Computed values

Crystal  Space group  Functional  Remark  Result
Y$_{6}$O$_{6}$(CN$_{2}$)$_{2}$Se  P-3m1  r²SCAN  -  unit cell volume (Z = 1) 281.8 Å³
β-quartz germanium(IV) oxide  P6$_{2}$22  LDA  -  unit cell volume 140.5 Å³; number of atoms in the cell 9; volume per atom 15.61 Å³
hcp argon  -  HSE06+D3  doubtful: two programs disagree under rVV10  unit cell volume (2 atoms) 87.18 Å³; volume per atom 43.59 Å³
Li$_{3}$Cr$_{2}$VO$_{6}$  C2/m  r²SCAN+U  -  unit cell volume (24 atoms) 211.2 Å³
SrMg$_{2}$SbBi  P3m1  PET-OMAD-S (machine-learned potential)  -  unit cell volume 152.2 Å³; number of atoms in the cell 5
ScSbS$_{2}$F$_{2}$  Pmn2$_{1}$  SCAN+rVV10  -  unit cell volume 239.7 Å³; number of formula units Z 2
TbYAl$_{8}$  Imm2  GGA-PBEsol  -  unit cell volume (20 atoms) 370.9 Å³
YVO3  Imma  r²SCAN+U  -  unit cell volume 227.2 Å³; number of atoms in the cell 20